| Crystal | Symmetry | Functional | Remark | Mean Fermi velocity [10⁵ m/s] |
|---|---|---|---|---|
| omega-phase Ti | - | vdW-DF-cx | - | 2.230 |
| LiAu$_{2}$Sn | Fm$\bar{3}$m, No. 225 | WC | doubtful | 10.11 |
| Ru$_{2}$ZrN | Cmmm, No. 65 | DFT-LDA | doubtful | 3.514 |
| Ag$_{3}$In | Pmm2, No. 25 | HSE | doubtful: the cells may differ in a second way, such as a distortion that only some of them made, so their differences needn't come from the stated change | 10.67 |